DFT results

tetragonal Hg$_{2}$LiBSe$_{4}$ [I$\bar{4}$] by DFT-PBEsol -> cell volume 360.7 Å³, number of formula units Z 2, volume per atom 22.54 Å³
Na6ZnSb2 [C2/m] by DFT-PBE -> cell volume 516.6 Å³, number of formula units Z 2
NaCu4S2O2 [P3m1] by DFT-PBE -> cell volume 130.1 Å³, number of formula units Z 1
monoclinic Ag$_{4}$Pd$_{2}$La$_{3}$ [C2/m] by DFT (r2SCAN) -> cell volume 429.8 Å³, number of atoms in the cell 18
hexagonal ReMoRbAs$_{2}$ [P$\bar{6}$m2] by DFT (r2SCAN) -> cell volume (Z = 3) 437.4 Å³, volume per atom 29.16 Å³
BaEu2ZnO5 [Pnma] by DFT (LDA) -> cell volume 491.8 Å³, number of formula units Z 4
tetragonal PdMnCs$_{2}$Cl$_{6}$ [P4/mmm] by r2SCAN+U+rVV10 -> cell volume (10 atoms) 256.2 Å³
tetragonal AuNiPt$_{8}$ [P4/m] by EAM (force field) -> cell volume 147.5 Å³, number of formula units Z 1, volume per atom 14.75 Å³
Pt4Cd2InGa [P4/mmm] by DFT-PBEsol -> cell volume 261.3 Å³, number of atoms in the cell 16
RhAlCu4 [P4/mmm] by HISS -> cell volume (Z = 1) 74.68 Å³
orthorhombic AmLiCsO$_{3}$ [Cmcm] by DFT (r2SCAN) -> cell volume (Z = 4) 411.1 Å³
trigonal GaBiTeO$_{6}$ [P312] by DFT (r2SCAN) -> cell volume (9 atoms) 115.6 Å³
trigonal CuNa$_{2}$Br$_{3}$ [P$\bar{3}$m1] by PET-MAD-S 1.6 (machine-learned potential) -> cell volume (6 atoms) 140.9 Å³
pseudobrookite-type aluminum titanate by hybrid DFT (HSE06) -> cell volume (Z = 4) 323.2 Å³
monoclinic NbTaO$_{5}$ [Cm] by MACE-MPA-0 (machine-learned potential) -> cell volume 268.5 Å³, number of formula units Z 2
trirutile-type magnesium tantalate by r2SCANh -> cell volume (Z = 2) 203.8 Å³, volume per atom 11.32 Å³
trigonal Sn$_{2}$ZrS$_{6}$ [P$\bar{3}$1m] by DFT (LDA) -> cell volume 196.4 Å³, number of atoms in the cell 9, volume per atom 21.82 Å³
rhombohedral InNaBr$_{4}$ [R$\bar{3}$m] by rev-vdW-DF2 -> cell volume (hexagonal axes) 534.4 Å³, number of atoms in the cell 18
trigonal MnPbCs$_{2}$Br$_{6}$ [P$\bar{3}$m1] by PET-OMat-S (machine-learned potential) -> cell volume 399.4 Å³, number of atoms in the cell 10, volume per atom 39.94 Å³
C15 TiCo2 [Fd-3m] by EAM (force field) -> cell volume (24 atoms) 314.6 Å³, volume per atom 13.11 Å³
orthorhombic TeOBr$_{2}$ [Imm2] by HSE06+D3 -> cell volume (8 atoms) 217.8 Å³
orthorhombic AlGa$_{3}$As$_{3}$Sb [Pmm2] by DFT (r2SCAN) -> cell volume 194.1 Å³, number of formula units Z 1
cubic GaLa$_{2}$Ge [Fm$\bar{3}$m] by SevenNet-l3i5 (machine-learned potential) -> cell volume 426.2 Å³, number of formula units Z 4, volume per atom 26.64 Å³
tetragonal CdTi [P4/nmm] by PET-OMat-S (machine-learned potential) -> cell volume (Z = 2) 77.39 Å³, volume per atom 19.35 Å³
monoclinic Ga$_{2}$CuPt$_{4}$La [C2/m] by DFT (r2SCAN) -> cell volume (Z = 2) 279.3 Å³
Cs2CuBrCl6 [I4/mmm] by DFT-PBEsol -> cell volume (20 atoms) 580.8 Å³
tetragonal Ge$_{2}$Sn [P4/nmm] by DFT-PBEsol -> cell volume 129.5 Å³, number of formula units Z 2
wurtzite SiGe [P63mc] by DFT (LDA) -> cell volume 84.28 Å³, number of atoms in the cell 4, volume per atom 21.07 Å³
monoclinic ordered ZnS$_{0.5}$Se$_{0.5}$ [C2] by DFT-PBEsol -> cell volume 166.2 Å³, number of atoms in the cell 8, volume per atom 20.78 Å³
chalcopyrite lithium gallium telluride by AM05 -> cell volume (16 atoms) 479.0 Å³, volume per atom 29.94 Å³
orthorhombic Cr$_{2}$V [Cmcm] by DFT-PBEsol -> cell volume (Z = 4) 139.6 Å³, volume per atom 11.63 Å³
trigonal AlLiRb$_{2}$F$_{6}$ [P$\bar{3}$m1] by PET-MAD-S 1.6 (machine-learned potential) -> cell volume 145.2 Å³, number of atoms in the cell 10